First-principles data

formula	symmetry	method	result
K2PbGeO4	No. 5	SevenNet-0+D3(BJ) (machine-learned potential)	volume of the unit cell (Z = 2) 281.7 Å³; volume per atom 17.60 Å³
In3Ge2	P21/m	r2SCAN	volume of the unit cell (Z = 8) 1039 Å³
BaGe	Cmcm	LDA	volume of the unit cell 246.4 Å³; number of formula units Z 4; volume per atom 30.79 Å³
Ga2Al2P3As	Pm	PBE+D3(BJ)	volume of the unit cell 168.6 Å³; number of atoms in the cell 8